Computed values

We ran r2SCAN, of the electrons alone, at long wavelengths on I1 K1 O3 in No. 7 and found that its RI is 1.798 and its Δn is 0.123. When I1 K1 O3 (monoclinic) is measured, the refractive index is 1.828 (single crystal, at 589 nm, middle principal value).

We ran RPBE on Al4 Ta1 W1 in No. 123 and found that its density of states N(E) averaged over approximately EF ± 0.2 eV is 0.808 states/eV per atom.